When tetragonal Na3Cd2Cl7 in I4/mmm is calculated with PBEsol, the unit cell volume (Z = 2) is 634.2 Å³.

When tetragonal Ag7MnAs4 in P-42m is calculated with MACE-MPA-0 (machine-learned potential), the volume of the unit cell (Z = 1) is 254.8 Å³.

When BaNaSF in P4/nmm is calculated with PET-MAD-S 1.6 (machine-learned potential), the unit cell volume is 180.8 Å³ and the number of atoms in the cell is 8.

We ran PBEsol on tetragonal YGe2NbO8 in I-4 and found that its unit cell volume (Z = 2) is 252.8 Å³ and its volume per atom is 10.53 Å³.

When monoclinic Pt8Si2P in C2/m is calculated with r²SCAN, the conventional cell volume (Z = 2) is 328.9 Å³ and the volume per atom is 14.95 Å³.

When B20 NiSi is calculated with vdW-DF2, the cell volume V is 99.65 Å³ and the number of atoms in the cell is 8.

When rhombohedral Ga2Al2As3P in R3m is calculated with PET-OMAD-S (machine-learned potential), the cell volume (hexagonal axes) is 531.6 Å³ and the number of formula units Z is 3.

When rock salt VN in Fm-3m is calculated with PET-OMat (a learned potential that was trained on PBE), at its own relaxed structure and not DFT's, the conventional cell volume is 70.24 Å³ and the number of formula units Z is 4.

When SiO2 in I-4 is calculated with non-SCC DFTB (tight binding) (remark: doubtful), the unit cell volume is 357.2 Å³ and the number of formula units Z is 8.

We ran PBEsol on Hg3SSe2 in Cc and found that its cell volume V is 662.9 Å³, its number of atoms in the cell is 24 and its volume per atom is 27.62 Å³.

We ran GFN1-xTB (tight binding) on SiC in Imm2 and found that its cell volume is 97.06 Å³ and its number of atoms in the cell is 8.

When triclinic Na2Sr2Ti4VSi2O16(PO4) in P1 is calculated with r²SCAN, the cell volume V is 385.3 Å³, the number of formula units Z is 1 and the volume per atom is 12.04 Å³.

When monoclinic Ta3SiBi2 in Cm is calculated with r2SCAN+rVV10, the unit cell volume is 3596 Å³ and the number of atoms in the cell is 156.

When orthorhombic TaNb2P3 in Imm2 is calculated with SevenNet-l3i5+D3(BJ) (machine-learned potential), the unit-cell volume is 372.8 Å³ and the number of formula units Z is 4.

We ran r2SCAN+U on cubic BaCr2O4 in Fd-3m and found that its unit cell volume is 744.8 Å³ and its number of atoms in the cell is 56.

When AlPb2TaO6 in Fm-3m is calculated with MACE-MPA-0 (machine-learned potential), the unit-cell volume (40 atoms) is 501.7 Å³.

When tetragonal SrTl2In2 in I4/mmm is calculated with PBEsol, the volume of the unit cell is 300.6 Å³ and the number of formula units Z is 2.

We ran MACE-MPA-0 (machine-learned potential) on chalcopyrite AgInSe2 in I-42d and found that its volume of the unit cell is 466.4 Å³ and its number of formula units Z is 4.

We ran PBEsol on CoPt2Al2 in I4/mmm and found that its unit-cell volume (Z = 2) is 131.8 Å³.

We ran MACE-MPA-0 (machine-learned potential) on tetragonal Ruddlesden-Popper Sr3Hf2O7 in I4/mmm and found that its unit cell volume is 359.2 Å³ and its number of formula units Z is 2.

We ran PBEsol on trigonal NiCuAl in P3m1 and found that its volume of the unit cell (Z = 1) is 36.04 Å³.

We ran GFN1-xTB (tight binding) on MoRu12 in Im-3 and found that its unit cell volume (26 atoms) is 399.2 Å³ and its volume per atom is 15.35 Å³.

When monoclinic Pt3CoB4 in Pm is calculated with PBEsol, the cell volume is 83.90 Å³, the number of formula units Z is 1 and the volume per atom is 10.49 Å³.

We ran PBE on hexagonal Mg3CdS4 in P-6m2 and found that its cell volume V is 184.7 Å³, its number of atoms in the cell is 8 and its volume per atom is 23.09 Å³.